{"formula": "CoH2Br2", "sg": "C2/m, #12", "xc": "r2SCAN+U+rVV10", "saturation magnetisation μ_0M_s [T]": 0.34}
{"formula": "Sc3Pd", "sg": "Cmcm", "xc": "DFT (r2SCAN)", "saturation magnetisation μ_0M_s [T]": 0.21, "spin polarization ratio at the Fermi level [%]": 32}
{"formula": "Rb2Np2ZrS6", "sg": "C2/m, #12", "xc": "r2SCAN+rVV10", "saturation magnetisation μ_0M_s [T]": 0.29}
{"formula": "VOF2", "sg": "P1, #1", "xc": "r2SCAN+U", "saturation magnetisation μ_0M_s [T]": 0.23}
{"formula": "Ba2Cu2US5", "sg": "C2/m, #12", "xc": "DFT (r2SCAN)", "saturation magnetisation μ_0M_s [T]": 0.099}
{"formula": "SrCa7Mn8O21", "sg": "P1, #1", "xc": "r2SCAN+U", "saturation magnetisation μ_0M_s [T]": 0.80, "spin polarization ratio at the Fermi level [%]": 100}
{"formula": "Ni14CuIn", "sg": "Amm2, #38", "xc": "DFT (r2SCAN)", "saturation magnetisation μ_0M_s [T]": 0.59, "spin polarization ratio at the Fermi level [%]": -67}
{"formula": "Cu3OsCl8", "sg": "C222, #21", "xc": "DFT (r2SCAN)", "saturation magnetisation μ_0M_s [T]": 0.14, "spin polarization ratio at the Fermi level [%]": -97}